Task: estimate the r2SCAN result for AuNi3P8 [R-3].
Answer: bulk modulus K 147 GPa

Task: estimate the HSE06 result for CoRhMo2 [Pmmm] (+1.2% uniaxial strain along [001]) (remark: without LO-TO splitting).
Answer: ω_max(Γ) 244 cm-1

Task: estimate the HSE06+D3 result for BaSeSO6 [R3] (-0.8% biaxial strain in the (0001) plane).
Answer: unit-cell parameter a 6.343 Å, lattice constant c 17.32 Å, density 2.843 g cm⁻³, nearest-neighbor distance averaged over all atoms 1.655 Å, minimum first-shell distance around S 1.437 Å and distance from S to its farthest first-shell neighbor 1.437 Å

Q: What does r²SCAN + spin-orbit coupling give for p-type transport in Mo2WSe2S4 [P3m1] (remark: The undoped crystal's own electrons and holes change the coefficient by 10 μV/K or more up to 10¹⁹ per cm³ at 900 K, and the second set's often at heavier doping and lower temperature too. Those values hang on the gap, and on giving electrons and holes the same relaxation time. r2SCAN usually makes a gap too narrow. HSE06 gives these bands a gap of 1.08 eV)?
A: The thermoelectric power at 600 K and a carrier density of 1e+18 cm⁻³ is 608 uV/K, the thermoelectric power at 600 K and a carrier density of 1e+19 cm⁻³ is 417 uV/K, the thermoelectric power at 600 K and a carrier density of 1e+20 cm⁻³ is 226 uV/K and the thermoelectric power at 600 K and a carrier density of 1e+21 cm⁻³ is 86 uV/K.

Task: estimate the r2SCAN result for the GaN(10-10)–Zn interface.
Answer: interface energy E_int 1.20 J/m2

Task: estimate the PBEsol+DMFT at 600 K with a fixed double counting result for YZrMnB6 [Pbam] (double counting: fixed, kelvin: 600).
Answer: proportion of states on the magnetic ions at the poorer edge of the DMFT band gap, defined as 0 if the gap is absent or set by a broad band 0.00 % and average long-lived magnetic moment of the Mn atoms from DMFT 0.30 μ_B

Q: What does r2SCAN give for KNaMg2Si4O10F2 [C2/m] (at 300 K)?
A: The median group velocity of heat-carrying phonons along the direction of lowest thermal conductivity is 2.0 km s⁻¹ and the median relaxation time τ of the heat carriers in the most thermally resistive direction is 11 ps.

Task: estimate the LDA result for AgLiPd2Hf2 [Amm2].
Answer: heat of formation -0.46 eV per atom